According to r²SCAN+U, YCu4Co3O12 (Im-3) has a unit-cell volume (40 atoms) of 380.0 Å³.
According to DFT-r2SCAN, Co<sub>2</sub>PtGa<sub>3</sub> intermetallic (P4/mmm) has a unit-cell volume of 75.67 Å³ and a number of atoms in the cell of 6.
At the DFT-r2SCAN level, hafnium ruthenium germanide (HfRu<sub>2</sub>Ge) (P4/mmm) shows a unit-cell volume of 60.01 Å³ and a number of atoms in the cell of 4.
According to Hartree-Fock, CaNbNO<sub>2</sub> (P4mm) has a unit-cell volume of 71.16 Å³ and a number of formula units Z of 1.
According to DFT-r2SCAN, TaNb intermetallic (Cmmm) has a unit-cell volume of 1111 Å³ and a number of formula units Z of 30.
According to DFT-PBE, titanium sulfide (TiS<sub>3</sub>) (P2<sub>1</sub>/m) has a unit-cell volume of 166.2 Å³, a number of atoms in the cell of 8 and a volume per atom of 20.78 Å³.
According to optB88-vdW, barium platinum gold arsenide (Ba<sub>3</sub>PtAu<sub>2</sub>As<sub>3</sub>) (R32) has a unit-cell volume (hexagonal axes) of 750.3 Å³ and a number of formula units Z of 3.
According to DFT-PBEsol, Ti3Mn5Al (P63/mcm) has a unit-cell volume of 454.3 Å³ and a number of atoms in the cell of 36.
According to DFT-PBE, barium samarium rhenium oxide (Ba<sub>2</sub>SmReO<sub>6</sub>) (Fm-3m) has a unit-cell volume (Z = 4) of 621.2 Å³.
At the PBE+U level, V<sub>5</sub>CrO<sub>9</sub>F<sub>3</sub> (Amm2) shows a unit-cell volume (Z = 2) of 400.0 Å³ and a volume per atom of 11.11 Å³.
At the DFT-PBEsol level, ordered AlSb<sub>0.25</sub>As<sub>0.75</sub> (P-43m) shows a unit-cell volume of 195.5 Å³, a number of atoms in the cell of 8 and a volume per atom of 24.44 Å³.
At the DFT-r2SCAN level, CsAlAs2Se5 (P1) shows a unit-cell volume of 286.2 Å³, a number of formula units Z of 1 and a volume per atom of 31.80 Å³.
According to DFT-r2SCAN, Fe4Sb (I4/mmm) has a unit-cell volume of 140.0 Å³ and a number of atoms in the cell of 10.
According to SevenNet-0 (machine-learned potential), BaSrCaRuO<sub>6</sub> (F-43m) (remark: not the ground state) has a unit-cell volume of 585.3 Å³ and a number of formula units Z of 4.
According to DFT (LDA), SnSTe (P3m1) has a unit-cell volume (6 atoms) of 152.2 Å³.
According to DFT-r2SCAN, BaY2Te4 (Pnma) has a unit-cell volume (Z = 4) of 1007 Å³.
According to DFT-r2SCAN, Sc6Ir5Ag (Immm) has a unit-cell volume (24 atoms) of 408.5 Å³.
According to DFT-HSE06, K<sub>2</sub>AsOF<sub>5</sub> (I4mm) has a unit-cell volume (Z = 2) of 290.6 Å³.
According to PBE+D3(BJ), tungsten tin sulfide (WSnS<sub>4</sub>) (P2/m) has a unit-cell volume of 123.0 Å³ and a number of formula units Z of 1.
At the SG4 level, rutile RuO<sub>2</sub> shows a unit-cell volume of 61.70 Å³ and a number of atoms in the cell of 6.
At the vdW-DF3-opt1 level, RuPtGa<sub>2</sub> intermetallic (P4/mmm) shows a unit-cell volume (4 atoms) of 56.10 Å³.
According to DFT-r2SCAN, molybdenum iron phosphide (MoFeP) (Pnma) has a unit-cell volume of 143.3 Å³ and a number of atoms in the cell of 12.
At the DFT-r2SCAN level, Mg3Pd4Ga (I4/mmm) shows a unit-cell volume (16 atoms) of 245.0 Å³ and a volume per atom of 15.31 Å³.
According to PET-OMAD-S (machine-learned potential), Li<sub>3</sub>Ag<sub>3</sub>Sn<sub>2</sub> intermetallic (Pmm2) has a unit-cell volume of 138.4 Å³ and a number of formula units Z of 1.